Computed values

Compound	Space group	System	Functional	Lowest zone-center optical phonon frequency (negative if imaginary) [cm^-1]	Orientation-averaged phonon thermal conductivity at 300 K [W/m-K]	Phonon thermal conductivity perpendicular to the c-axis at 300 K [W/m-K]	c-axis phonon thermal conductivity κph at T = 300 K [W/m-K]	Tr(κL)/3 at 300 K with zero isotopic mass variance [W/m-K]
antifluorite Li2S	Fm-3m	-2% uniaxial strain along [111]	DFT-PBEsol	337.3	13.96	13.67	14.53	14.55